We ran DFT-r2SCAN on monoclinic VMoGe4 in C2/m, monoclinic and found that its elastic constant (C11) is 344 GPa, its elastic constant (C12) is 75.1 GPa, its elastic constant (C13) is 50.4 GPa, its elastic constant (C22) is 255 GPa, its elastic constant (C23) is 101 GPa and its elastic constant (C33) is 295 GPa.

We ran DFT-r2SCAN on orthorhombic Na3B6O10Br in Pnma, orthorhombic and found that its elastic constant (C11) is 135 GPa, its elastic constant (C12) is 14.2 GPa, its elastic constant (C13) is 11.2 GPa, its elastic constant (C22) is 119 GPa, its elastic constant (C23) is 46.5 GPa and its elastic constant (C33) is 52.5 GPa.

We ran r²SCAN+U on GaVO3 in Cmcm and found that its elastic constant (C44) is 75.9 GPa, its elastic constant (C55) is 53.3 GPa and its elastic constant (C66) is 136 GPa.

When Ag2Al2SnS6 in C2/m is calculated with DFT-r2SCAN, the elastic constant (C44) is 1.1 GPa, the elastic constant (C55) is 4.8 GPa, the elastic constant (C66) is 40.3 GPa, the elastic constant (C15) is 2.1 GPa, the elastic constant (C25) is 7.3 GPa and the elastic constant (C35) is 24.5 GPa.

When orthorhombic HfVAs in Pnma, orthorhombic is calculated with DFT-r2SCAN, the elastic constant (C11) is 254 GPa, the elastic constant (C12) is 114 GPa, the elastic constant (C22) is 225 GPa, the elastic constant (C23) is 77.7 GPa and the elastic constant (C33) is 271 GPa.

We ran DFT-r2SCAN on orthorhombic LaMgPtZn2 in Imm2, orthorhombic and found that its elastic constant (C11) is 97.8 GPa, its elastic constant (C12) is 69.6 GPa, its elastic constant (C13) is 66.8 GPa, its elastic constant (C22) is 95.0 GPa, its elastic constant (C23) is 56.0 GPa and its elastic constant (C33) is 106 GPa.

When rhombohedral Ba3Mo2O9 in R-3c, rhombohedral is calculated with DFT-r2SCAN, the elastic constant (C11) is 157 GPa, the elastic constant (C12) is 63.9 GPa, the elastic constant (C13) is 33.0 GPa, the elastic constant (C33) is 127 GPa, the elastic constant (C44) is 10.5 GPa and the elastic constant (C14) is -2.0 GPa.

We ran DFT-r2SCAN on monoclinic Ag5Sn in C2, monoclinic and found that its elastic constant (C46) is -1.1 GPa.

We ran DFT-r2SCAN on Hf4RhPd3 in Pm and found that its elastic constant (C44) is 67.0 GPa, its elastic constant (C55) is 25.1 GPa, its elastic constant (C66) is 56.9 GPa, its elastic constant (C15) is 0.2 GPa, its elastic constant (C25) is 3.1 GPa and its elastic constant (C35) is 0.4 GPa.

We ran r²SCAN+U on triclinic Mg3Ti4(PO4)6 in P-1, triclinic and found that its elastic constant (C24) is 6.0 GPa, its elastic constant (C25) is -7.9 GPa, its elastic constant (C26) is 2.5 GPa, its elastic constant (C34) is -1.0 GPa, its elastic constant (C35) is -7.2 GPa and its elastic constant (C36) is 0.5 GPa.

We ran r²SCAN+rVV10 on tetragonal protactinium(V) fluoride in I4/m, tetragonal and found that its elastic constant (C11) is 35.1 GPa, its elastic constant (C12) is 20.3 GPa, its elastic constant (C13) is -5.7 GPa, its elastic constant (C33) is 250 GPa, its elastic constant (C44) is 3.7 GPa and its elastic constant (C66) is 21.5 GPa.

We ran DFT-r2SCAN on orthorhombic Pb2PtO6 in Pnnm, orthorhombic and found that its elastic constant (C44) is 68.2 GPa, its elastic constant (C55) is 42.5 GPa and its elastic constant (C66) is 51.5 GPa.

We ran DFT-r2SCAN on orthorhombic La2Ni2In in Pbam, orthorhombic and found that its elastic constant (C44) is 32.2 GPa, its elastic constant (C55) is 34.0 GPa and its elastic constant (C66) is 30.7 GPa.

We ran DFT-r2SCAN on hexagonal Zn7Al in P-6m2, hexagonal and found that its elastic constant (C11) is 173 GPa, its elastic constant (C12) is 63.5 GPa, its elastic constant (C13) is 63.6 GPa, its elastic constant (C33) is 68.7 GPa and its elastic constant (C44) is 20.8 GPa.

When orthorhombic BiFeO4 in Cmmm, orthorhombic is calculated with r²SCAN+U, the elastic constant (C11) is 403 GPa, the elastic constant (C12) is 17.7 GPa, the elastic constant (C13) is 110 GPa, the elastic constant (C22) is 302 GPa, the elastic constant (C23) is 154 GPa and the elastic constant (C33) is 355 GPa.

When tetragonal Ti5Co3 in P4/mmm, tetragonal is calculated with DFT-r2SCAN, the elastic constant (C11) is 267 GPa, the elastic constant (C12) is 71.9 GPa, the elastic constant (C13) is 97.0 GPa, the elastic constant (C33) is 220 GPa, the elastic constant (C44) is 85.7 GPa and the elastic constant (C66) is 70.5 GPa.